Calculated properties

| formula | symmetry | case | theory | result |
|---|---|---|---|---|
| WGd2O6 | P2/c | - | DFT-r2SCAN | CBM effective mass 5.60 mₑ |
| InAg3Br8 | C2/m | - | r2SCAN+rVV10 | indium electric field gradient (Vzz) 6.99 ×10²¹ V/m²; EFG asymmetry (In) 0.13; absolute value of eQV_zz/h at the indium nucleus 130 MHz; highest zero-field quadrupole resonance frequency of the In nuclei 21.7 MHz |
| KCuFeP2O8 | P2_1/c | - | r2SCAN+U | average spin moment ms per Cu site including the moments it induces 1 Bohr magnetons; average spin moment ms per Fe site including the moments it induces 5 Bohr magnetons |
| MnTlLiCl6 | P312 | - | r2SCAN+U+rVV10 | Weiss constant θ -50 K |
| NbAgCs2Se4 | Fddd | calculated at 300 K | r2SCAN+rVV10 | κ_lat (a axis) 0.76 W/(m·K); b-direction phonon thermal conductivity kph 0.38 W/(m·K); κL along c 0.30 W/(m·K) |
| Ca2CeThAs4 | P2/m | - | r2SCAN+rVV10 shifted to the HSE06 gap | long-wavelength limit of the optical refractive index n∞ 3.73; clamped-ion dielectric permittivity ε(∞) 13.9; real part of the complex refractive index at 589 nm 3.19; birefringence Δn at long wavelengths 0.344; 589 nm birefringence 0.118; lowest photon energy with direct absorption coefficient α_dir ≥ 1 μm⁻¹ 1.01 eV |
| Cs2Li2NbTe4 | C222 | - | r2SCAN+rVV10 | electronic density of states N(EF) with SO coupling 0.21 per eV per atom |
| Tl32BiO56P15 | P3m1 | - | DFT-r2SCAN | total magnetic moment per atom 0.0 Bohr magnetons per atom |